First-principles data

When MgZn₂Al₂ [I4/mmm] is calculated with PET-MAD-S 1.6 (machine-learned potential), the cell volume (Z = 2) is 174.8 Å³.

When Zr3GeO8 [P-43m] is calculated with r2SCAN, the cell volume is 130.2 Å³ and the number of formula units Z is 1.

When rhombohedral BaTiO₃ is calculated with PET-OMAD-S (machine-learned potential), the volume of the conventional unit cell (hexagonal axes) is 191.6 Å³ and the number of atoms in the cell is 15.

When Na₂ZrBr₆ [Fm3̄m] is calculated with r²SCAN+D3(BJ), the unit cell volume (Z = 4) is 1127 Å³ and the volume per atom is 31.31 Å³.

We ran r2SCAN on BaSr2ZrO5 [Immm] and found that its cell volume (Z = 2) is 298.4 Å³.

When HfSnS₂Te₂ [Imma] is calculated with PET-MAD-S 1.6 (machine-learned potential), the volume of the conventional unit cell is 661.4 Å³ and the number of atoms in the cell is 24.

We ran rVV10 on InSb₃STeSe₄ [Cm] and found that its conventional cell volume is 573.3 Å³ and its number of atoms in the cell is 20.

We ran LDA on ordered YP₀.₂₅Sb₀.₇₅ [Cmmm] and found that its unit cell volume (16 atoms) is 417.1 Å³.

We ran r²SCAN+rVV10 on Tl₂B₂S₅ [Cmcm] and found that its volume of the conventional unit cell (36 atoms) is 850.0 Å³.

We ran r²SCAN+rVV10 on AgGaTeS [I2₁2₁2₁] and found that its volume of the unit cell (16 atoms) is 403.8 Å³.

We ran r2SCAN on Ni₃Si₂ [P3̄m1] and found that its unit cell volume (Z = 1) is 58.90 Å³.

We ran SevenNet-l3i5 (machine-learned potential) on RuNiAl₄ [R3̄m] and found that its volume of the unit cell (hexagonal axes) is 288.1 Å³, its number of formula units Z is 3 and its volume per atom is 16.00 Å³.

We ran PET-OMAD-S (machine-learned potential) on Sn₅Ge₄C₃ [P3m1] and found that its unit cell volume (12 atoms) is 234.0 Å³.

When antifluorite Li₂S [Fm3̄m] is calculated with MACE-MPA-0 (machine-learned potential), the unit-cell volume is 188.2 Å³ and the number of formula units Z is 4.

We ran r2SCAN on Sr₂Ru₄Ge₂AsP [Amm2] and found that its cell volume is 377.3 Å³ and its number of formula units Z is 2.

When Ta₂W₂S₇Se [Cm] is calculated with r²SCAN+D3(BJ), the cell volume V is 454.9 Å³ and the number of formula units Z is 2.

We ran r2SCAN on Mn3FeGe2 [Amm2] and found that its cell volume V (12 atoms) is 166.4 Å³.

We ran r²SCAN+rVV10+SOC on La5Au [P4/mmm] and found that its cell volume (6 atoms) is 193.6 Å³ and its volume per atom is 32.27 Å³.

We ran PBE on KLiNb₂S₆ [R32] and found that its cell volume (hexagonal axes, 30 atoms) is 644.3 Å³.

We ran r²SCAN+rVV10 on TlAlCrF7 [Cmcm] and found that its cell volume is 560.4 Å³ and its number of atoms in the cell is 40.

We ran PBEsol on Si2GeO6 [C222] and found that its unit cell volume (Z = 2) is 263.3 Å³.

We ran r2SCAN on Ta₆MoFe [I4/mmm] and found that its unit-cell volume (16 atoms) is 268.8 Å³.

When C₁₃H₁₆O₃ [P2₁] is calculated with r²SCAN+rVV10, the unit cell volume is 540.8 Å³ and the number of formula units Z is 2.

When Ca₃S₂Se [P6̄m2] is calculated with r2SCAN, the volume of the conventional unit cell (Z = 1) is 146.3 Å³.

We ran r2SCAN on ScCo6Ge4Si2 [P6/mmm] and found that its unit-cell volume is 161.6 Å³ and its number of atoms in the cell is 13.

When YGa [Cmcm] is calculated with PET-OMAD-S (machine-learned potential), the volume of the unit cell (8 atoms) is 185.0 Å³.

We ran PBEsol on Cs₂AgBiBr₆ double perovskite and found that its unit cell volume is 1400 Å³, its number of atoms in the cell is 40 and its volume per atom is 35.01 Å³.

We ran rev-vdW-DF2 on HfSnS₄ [C2/c] and found that its cell volume V is 544.4 Å³ and its number of atoms in the cell is 24.

We ran rVV10 on SnBiSbSe4 [R3m] and found that its unit cell volume (hexagonal axes, 21 atoms) is 607.2 Å³ and its volume per atom is 28.91 Å³.

When Nd₂Cu₂Hg [Cmmm] is calculated with r2SCAN, the unit-cell volume is 226.1 Å³ and the number of atoms in the cell is 10.

We ran r2SCAN on ZrTi₂Ge [I4̄] and found that its unit cell volume is 588.5 Å³, its number of atoms in the cell is 32 and its volume per atom is 18.39 Å³.

We ran r2SCAN on RbMg(SO₄)₂ [P3̄] and found that its cell volume V (12 atoms) is 178.2 Å³.